At the r2SCAN+rVV10 level, Cd4TeSe2S (I-42m) shows a one-dimensional rms displacement of Cd atoms at 0 K of 0.048 Å, a one-dimensional rms displacement of Te atoms at 0 K of 0.042 Å, a one-dimensional rms displacement of Se atoms at 0 K of 0.046 Å and a one-dimensional rms displacement of S atoms at 0 K of 0.054 Å.

At the r2SCAN meta-GGA level, CaCuSb (P63/mmc) shows a one-dimensional rms displacement of Ca atoms at 0 K of 0.055 Å, a one-dimensional rms displacement of Cu atoms at 0 K of 0.051 Å and a one-dimensional rms displacement of Sb atoms at 0 K of 0.038 Å.

According to r2SCAN meta-GGA, DyBi2O4Br (P4/mmm) has a one-dimensional rms displacement of Dy atoms at 0 K of 0.032 Å, a one-dimensional rms displacement of Bi atoms at 0 K of 0.030 Å, a one-dimensional rms displacement of O atoms at 0 K of 0.056 Å and a one-dimensional rms displacement of Br atoms at 0 K of 0.051 Å.

According to r2SCAN meta-GGA, CdBe2Se3 (Fdd2) has a one-dimensional rms displacement of Cd atoms at 0 K of 0.043 Å, a one-dimensional rms displacement of Be atoms at 0 K of 0.071 Å and a one-dimensional rms displacement of Se atoms at 0 K of 0.041 Å.

At the r2SCAN+U level, MnOF (P41212) shows a one-dimensional rms displacement of Mn atoms at 0 K of 0.037 Å, a one-dimensional rms displacement of O atoms at 0 K of 0.056 Å and a one-dimensional rms displacement of F atoms at 0 K of 0.061 Å.

At the r2SCAN+U level, Ba2FeNbO6 (Fm-3m) shows a one-dimensional rms displacement of Ba atoms at 0 K of 0.034 Å, a one-dimensional rms displacement of Fe atoms at 0 K of 0.040 Å, a one-dimensional rms displacement of Nb atoms at 0 K of 0.031 Å and a one-dimensional rms displacement of O atoms at 0 K of 0.058 Å.

At the r2SCAN meta-GGA level, TbS (Fm-3m) shows a one-dimensional rms displacement of Tb atoms at 0 K of 0.035 Å and a one-dimensional rms displacement of S atoms at 0 K of 0.047 Å.

According to r2SCAN+rVV10, Cs4RuO4 (C2/m) has a one-dimensional rms displacement of Cs atoms at 0 K of 0.046 Å, a one-dimensional rms displacement of Ru atoms at 0 K of 0.038 Å and a one-dimensional rms displacement of O atoms at 0 K of 0.072 Å.

According to r2SCAN+rVV10, BI3 (P63/m) has a one-dimensional rms displacement of B atoms at 0 K of 0.068 Å and a one-dimensional rms displacement of I atoms at 0 K of 0.055 Å.

At the r2SCAN meta-GGA level, L12 Zr3In shows a one-dimensional rms displacement of Zr atoms at 0 K of 0.038 Å and a one-dimensional rms displacement of In atoms at 0 K of 0.036 Å.

At the r2SCAN meta-GGA level, RbBa2(N3)5 (P2/c) shows a one-dimensional rms displacement of Rb atoms at 0 K of 0.056 Å, a one-dimensional rms displacement of Ba atoms at 0 K of 0.042 Å and a one-dimensional rms displacement of N atoms at 0 K of 0.075 Å.

At the r2SCAN+rVV10 level, 3R-MoS2 shows a one-dimensional rms displacement of Mo atoms at 0 K of 0.032 Å and a one-dimensional rms displacement of S atoms at 0 K of 0.044 Å.

At the r2SCAN+U level, NbVO4 (P21/c) shows a one-dimensional rms displacement of Nb atoms at 0 K of 0.033 Å, a one-dimensional rms displacement of V atoms at 0 K of 0.038 Å and a one-dimensional rms displacement of O atoms at 0 K of 0.054 Å.

At the r2SCAN meta-GGA level, EuCuAs (P63/mmc) shows a one-dimensional rms displacement of Eu atoms at 0 K of 0.037 Å, a one-dimensional rms displacement of Cu atoms at 0 K of 0.047 Å and a one-dimensional rms displacement of As atoms at 0 K of 0.042 Å.

At the r2SCAN meta-GGA level, ordered Mg0.5Cd0.5S (P-4m2) shows a one-dimensional rms displacement of Mg atoms at 0 K of 0.060 Å, a one-dimensional rms displacement of Cd atoms at 0 K of 0.046 Å and a one-dimensional rms displacement of S atoms at 0 K of 0.054 Å.

According to r2SCAN+rVV10, 1T-SnSe2 (P-3m1) has a one-dimensional rms displacement of Sn atoms at 0 K of 0.040 Å and a one-dimensional rms displacement of Se atoms at 0 K of 0.044 Å.